Calculated properties

| Crystal | Symmetry | System | experiment | Method | Remark | Result |
|---|---|---|---|---|---|---|
| trigonal AlF6LiYb | P-31c, trigonal | - | - | Boltzmann equation in r2SCAN | - | Tr(κ_L)/3 at room temperature from DFT (r2SCAN) and the Boltzmann transport equation 2.71 W/mK |
| hexagonal Ga2Ge4HfMn6 | P6/mmm, hexagonal | - | - | DFT (PBE) | - | site magnetic moment (max.) 2.01 μB; volume magnetization μ_0M 0.71 T; magnitude of the spin polarization at the Fermi level 33 %; energy by which FM order is favored over the best competing order 21 meV per magnetic atom |
| tetragonal Ge2NbSb2Zr | P4mm, tetragonal | - | - | DFT (r2SCAN) | - | density 7.87 g/cm3; energy relative to competing phases 1 meV per atom; cohesive energy E_c 4.67 eV atom⁻¹; electronic density of states at the Fermi level N(E_F) 0.28 per eV per atom |
| trigonal ordered In0.5Al0.5P | P3m1, trigonal | - | In0.5Al0.5P (alloy, F-43m): electron mobility = 400 cm²/(V s) (1e+17 carriers per cm³, 300 K, n-type, Se-doped) | PBEsol on HSE06 bands with spin–orbit coupling | - | electron mobility averaged over all directions at room temperature 158.4 cm² V⁻¹ s⁻¹; 300 K electron mobility parallel to the basal plane 157.9 cm² V⁻¹ s⁻¹; c-axis component of the electron mobility tensor at room temperature 159.5 cm² V⁻¹ s⁻¹; μ_h (300 K, directional average) 148.1 cm² V⁻¹ s⁻¹; hole mobility within the (001) plane at room temperature 183.8 cm² V⁻¹ s⁻¹; μ_h (∥ c, 300 K) 76.85 cm² V⁻¹ s⁻¹ |
| tetragonal Bi2CrO6 | I-42m, tetragonal | - | - | r2SCAN+rVV10 | - | density 7.12 g/cm3; cohesive energy E_c 4.43 eV atom⁻¹ |
| orthorhombic As3LiO12Sn2 | Cmm2, orthorhombic | - | - | r2SCAN+rVV10 | - | density 6.04 g/cm3; energy relative to competing phases 99 meV per atom; cohesive energy E_c 4.44 eV atom⁻¹ |
| rhombohedral CdSe2Sn | R-3m, rhombohedral | - | - | TPSS | doubtful: it includes the strain energy of another functional's geometry | heat of formation -0.5 eV atom⁻¹ |
| tetragonal Ge2MnNaZn | P4/nmm, tetragonal | double counting: fixed, kelvin: 600 | - | PBEsol+DMFT at 600 K with a fixed double counting | - | share of the density of states projected onto magnetic ions at the poorer gap edge in dynamical mean-field theory (0 if there is no gap or a wide band sets it) 0.0 % |
| trigonal LuO3Y | P3m1, trigonal | same cell size and shape as LaYO3 | - | DFT (PBEsol) | - | stiffness matrix element C11 154.1 GPa; stiffness matrix element C12 64.72 GPa; stiffness matrix element C13 39.52 GPa; stiffness matrix element C33 113.8 GPa; stiffness matrix element C44 37.03 GPa |
| orthorhombic As3CsNiRu2(001) | Immm, orthorhombic | NM calculation | - | r2SCAN+rVV10 | - | γ_surf 0.4 J/m2 |
| monoclinic Hf2In5Ni9Ti3 | C2, monoclinic | - | - | DFT (r2SCAN) | - | magnetic moment per atom 0.0 μB per atom |
| CuFe2VS4 | P-42m | - | - | DFT (r2SCAN) | - | site magnetic moment (max.) 2.88 μB; volume magnetization μ_0M 0.00 T; energy by which FM order is favored over the best competing order -38 meV per magnetic atom |
| monoclinic Bi2Sb2SeTe5 | Cm, monoclinic | neutral V_Bi center (site 2 of 2), 30-atom supercell | - | r2SCAN+D3(BJ) | - | theoretical largest energy gap near the Fermi level 0.551 eV; theoretical occupied-unoccupied gap 0.000 eV |
| MnAuF6 | I4/mmm | - | - | DFT (r2SCAN) | - | magnetic moment per atom 0.0 μB per atom |
| hcp Re | - | biaxially strained by -2.4% in the (0001) plane | - | EAM (force field) | - | lowest zone-center optical phonon frequency (negative if imaginary) 119.9 cm-1 |
| triclinic Cr2Li3O5 | P-1, triclinic | - | - | r2SCAN+U | - | heat of formation -2.3 eV atom⁻¹ |
| rhombohedral As2GeTe4 | R3m, rhombohedral | - | - | hybrid DFT (HSE06) | - | theoretical energy band gap 0.0 eV |
| trigonal GaIn2P3 | P3m1, trigonal | - | - | DFT (PBEsol) | - | lowest zone-center optical phonon frequency (negative if imaginary) 46.78 cm-1; Tr(κ_L)/3 at room temperature 33.69 W/mK; lattice thermal conductivity perpendicular to the c axis at room temperature 34.86 W/mK; κ_L,c(300 K) 31.36 W/mK; isotropic average of the lattice thermal conductivity tensor at room temperature in the absence of isotopic disorder 34.21 W/mK |
| cubic FeIK2O6 | Fm-3m, cubic | - | - | hybrid DFT (HSE06) | - | magnetic moment per atom 0.0 μB per atom |
| rhombohedral ordered In0.5Al0.5N | R-3m, rhombohedral | - | In0.5Al0.5N (alloy, wurtzite, P63mc): optical gap = 2.56 eV (film, sputtered on sapphire, degenerate n-type 10^20-10^21 cm-3, Burstein-Moss shifted) | PBE0@PBE | - | theoretical direct gap E_g,dir 4.158 eV |
| BeAl2S4 | I-4 | - | - | G0W0@r2SCAN | - | lowest direct QP gap from one-shot GW starting from r2SCAN 4.82 eV; energy difference between the lowest direct and fundamental quasiparticle gaps (G₀W₀, r²SCAN starting point) 0.03 eV |
| hexagonal CGaSc2 | P6_3/mmc, hexagonal | - | - | DFT (r2SCAN) | - | heat of formation -0.6 eV atom⁻¹ |
| rhombohedral Ir3S2Sn2 | R-3m, rhombohedral | - | - | DFT (r2SCAN) | - | lowest zone-center optical phonon frequency (negative if imaginary) -37.24 cm-1 |
| trigonal ordered InAs0.75Sb0.25 | P3m1, trigonal | - | - | DFT (PBEsol) | - | heat of formation -0.1 eV atom⁻¹ |